DFT (LDA) predicts that AsSbSTe2 in R3m has a cell volume V (hexagonal axes, 15 atoms) of 385.1 Å³.
r2SCAN+U predicts that CsCoPO4 in P21/c has a unit-cell volume (Z = 8) of 942.5 Å³.
SevenNet-0 (machine-learned potential) predicts that Rh2NiAl3 in P4/mmm has a volume of the conventional unit cell (Z = 1) of 78.63 Å³.
SevenNet-l3i5+D3(BJ) (machine-learned potential) gives AuFeClBr$_3$ in P1 (remark: doubtful: it relaxed to a cell whose proportions differ from the given one's by over 8%) a cell volume of 164.6 Å³ and a number of formula units Z of 1.
DFT-r2SCAN gives cubic LaAlO$_3$ a unit cell volume (Z = 1) of 54.30 Å³.
DFT-r2SCAN predicts that NaCaY$_2$Mn$_2$Zr$_2$O$_{12}$ in P1 has a cell volume (Z = 2) of 469.6 Å³.
DFT-PBEsol predicts that MgHg$_3$STe$_3$ in Amm2 has a unit-cell volume of 508.0 Å³ and a number of formula units Z of 2.
r2SCAN+D3(BJ)-ATM+SOC predicts that Be$_3$Zn$_3$Te$_4$Se$_2$ in P1 has a unit-cell volume of 279.5 Å³ and a number of formula units Z of 1.
DFT-PBEsol predicts that ZnPb$_4$Se$_5$ in R$\bar{3}$m has a volume of the conventional unit cell (hexagonal axes, 30 atoms) of 785.5 Å³.
DFT-PBE gives ZrGeO4 in I-4m2 a cell volume of 155.9 Å³, a number of formula units Z of 2 and a volume per atom of 13.00 Å³.
rVV10 gives Sn3MgO4 in P4mm a volume of the unit cell (8 atoms) of 146.6 Å³.
Stillinger-Weber (force field) gives CdZn$_3$S$_4$ in P3m1 a volume of the unit cell (8 atoms) of 167.7 Å³.